α-quartz SiO2 by non-SCC DFTB (tight binding) -> unit cell volume 110.6 Å³, number of atoms in the cell 9
Hf2RuPdP2 [P-4m2] by TPSS -> unit cell volume 106.1 Å³, number of formula units Z 1, volume per atom 17.69 Å³
Cd3ZnO4 [Pm] by r2SCAN meta-GGA -> unit cell volume 120.3 Å³, number of formula units Z 1
α-PbO2-type SnO2 by GGA-PBEsol -> unit cell volume (12 atoms) 142.5 Å³, volume per atom 11.87 Å³
InGd2SbO7 [Imma] by r2SCAN meta-GGA -> unit cell volume 579.5 Å³, number of formula units Z 4
IrN [F-43m] by DFT-LDA -> unit cell volume 93.40 Å³, number of atoms in the cell 8
NiAs-type RhTe by GGA-PBE -> unit cell volume (Z = 2) 84.11 Å³, volume per atom 21.03 Å³
Pb4SSe3 [R-3m] by r2SCAN meta-GGA -> unit cell volume (hexagonal axes) 689.8 Å³, number of atoms in the cell 24, volume per atom 28.74 Å³